{"formula": "Nb2BSb", "sg": "P63/mmc", "xc": "r²SCAN", "field gradient's asymmetry (Sb)": 0.00, "quadrupole coupling size (Sb) [MHz]": 204, "highest NQR line (Sb) [MHz]": 61.1}
{"formula": "Ni3Ir2Ga3", "sg": "Cmmm", "xc": "r²SCAN", "shear modulus [GPa]": 91.3, "Young's modulus [GPa]": 240, "Poisson ratio": 0.31, "density [g/cm³]": 12.6, "hydrostatic bulk modulus [GPa]": 216, "universal anisotropy index": 0.27}
{"formula": "Sc2Se2S", "sg": "C2/m", "case": "N_S center, growth conditions giving the lowest defect formation energy", "xc": "r2SCAN with HSE06 band edges", "formation energy with Fermi level in mid gap [eV]": 1.29}
{"formula": "Gd(SO4)(OH)", "sg": "P21/c", "xc": "HSE06", "computed least direct gap [eV]": 7.68}
{"formula": "Rb2Na2Pb4SbAs3", "sg": "Cm", "case": "(001)-plane biaxial strain: +2%, cell clamped out of plane", "xc": "HSE06", "mean distance to the nearest neighbour [Å]": 2.976, "shortest distance from Pb to its first shell of neighbours [Å]": 2.811, "longest distance from Pb to its first shell of neighbours [Å]": 3.000}
{"formula": "Sr2Ru3O10(100) covered by NbB(001)", "xc": "r2SCAN+rVV10", "work of separation [J/m²]": 2.99, "shortest distance across [Å]": 1.41, "contact potential [eV]": -0.69}
{"formula": "Ga2Al3P2Sb3", "sg": "R3m", "xc": "PET-MAD-S 1.6 (machine-learned potential)", "lowest optical phonon at the zone centre (negative if imaginary) [cm⁻¹]": 37.50, "mean lattice thermal conductivity at 300 K [W/(m K)]": 22.35, "lattice thermal conductivity across the c axis at 300 K [W/(m K)]": 25.83, "lattice thermal conductivity along the c axis at 300 K [W/(m K)]": 15.39, "mean lattice thermal conductivity at 300 K with a single isotope of each element [W/(m K)]": 22.74}
{"formula": "CaY2Te4", "sg": "Cmcm", "xc": "r2SCAN+rVV10", "energy above hull [meV/atom]": 37, "cohesive energy [eV/atom]": 4.70, "density [g/cm³]": 5.23, "formation energy with spin-orbit coupling [eV/atom]": -1.708}
{"formula": "ZrTaGa2", "sg": "Pnma", "xc": "r²SCAN", "mean Bader basin volume (Zr) [Å³]": 15.3, "mean Bader basin volume (Ta) [Å³]": 19.1, "mean Bader basin volume (Ga) [Å³]": 18.3}
{"formula": "dicobalt nitride (Co2N)", "sg": "Pnnm", "case": "shear strain of +5.4% between the [010] and [100] directions", "xc": "GGA-PBEsol", "lowest optical phonon at the zone centre (negative if imaginary) [cm⁻¹]": 111.2}
{"formula": "T2-phase Ta5GeB2", "xc": "r²SCAN", "shear modulus [GPa]": 167, "Young's modulus [GPa]": 410, "Poisson ratio": 0.23, "density [g/cm³]": 14.6, "hydrostatic bulk modulus [GPa]": 249, "universal anisotropy index": 0.05}
{"formula": "Hf2PbN", "sg": "P63/mmc", "xc": "LDA", "density of states within about 0.2 eV of the Fermi level [states/eV per atom]": 0.394}
{"formula": "Ni2Pt9In", "sg": "P4/mmm", "xc": "r²SCAN", "nearest neighbours (Ni–Pt) [Å]": 2.71, "nearest neighbours (Pt–Pt) [Å]": 2.71, "nearest neighbours (Pt–In) [Å]": 2.76}
{"formula": "MgFeAlO4", "sg": "P4122", "xc": "r2SCAN+U", "mean Bader basin volume (Mg) [Å³]": 4.4, "mean Bader basin volume (Fe) [Å³]": 9.3, "mean Bader basin volume (Al) [Å³]": 3.2, "mean Bader basin volume (O) [Å³]": 13.1}
{"formula": "La5Ru", "sg": "C2/m", "xc": "r²SCAN", "net magnetic moment [μB per atom]": 0.00}
{"formula": "wurtzite GaN", "sg": "P63mc", "case": "-1.2% uniaxial strain along [11-20]", "xc": "GW (G0W0 from PBEsol)", "computed band gap [eV]": 3.10, "measured": "unstrained GaN (wurtzite, P63mc): band gap 3.44 eV (300 K)"}
{"formula": "GeVSe4", "sg": "P2/m", "xc": "r2SCAN+rVV10", "hydrostatic bulk modulus [GPa]": 24.3}
{"formula": "spinel zinc rhodate", "case": "Va_O center", "xc": "r2SCAN with HSE06 band edges", "emission width at 300 K (hole capture at charge -1) [eV]": 0.37}
{"formula": "Sr3SeS2", "sg": "Immm", "case": "holes", "xc": "r2SCAN+SOC", "highest power factor over relaxation time (with a coefficient of at least 100 microvolt per K, 300 K) [×10¹⁰ W/(m K² s)]": 6.6}
{"formula": "CrWN2", "sg": "Cm", "case": "Cu_Cr center, on 1 of 8 sublattice sites", "xc": "PBEsol+DMFT", "largest lasting moment of a d shell in the paramagnet [μB]": 2.644, "largest instantaneous moment of a d shell [μB]": 2.978}
{"formula": "Ru2NiAl3", "sg": "P-3m1", "case": "at 5 GPa", "xc": "GGA-PBEsol", "lowest optical phonon at the zone centre (negative if imaginary) [cm⁻¹]": 193.5}
{"formula": "Fm-3m LiF(100) on P-3m1 MgAl2C2(0001)", "xc": "r2SCAN+rVV10", "work of separation [J/m²]": 0.507, "shortest distance across [Å]": 2.07, "interface dipole [eV]": -1.66}
{"formula": "LaGeSi", "sg": "Imma", "xc": "r²SCAN", "states at the Fermi level per eV per atom of its element (La 5d)": 0.49, "states at the Fermi level per eV per atom of its element (La 4f)": 0.15, "states at the Fermi level per eV per atom of its element (Ge 4s)": 0.11, "states at the Fermi level per eV per atom of its element (Ge 4p)": 0.27, "states at the Fermi level per eV per atom of its element (Si 3p)": 0.23}
{"formula": "MgZnTe2", "sg": "P-4m2", "case": "holes", "xc": "HSE06+SOC", "highest power factor over relaxation time (300 K) [×10¹⁰ W/(m K² s)]": 6.8, "highest power factor over relaxation time (600 K) [×10¹⁰ W/(m K² s)]": 19, "highest power factor over relaxation time (900 K) [×10¹⁰ W/(m K² s)]": 36}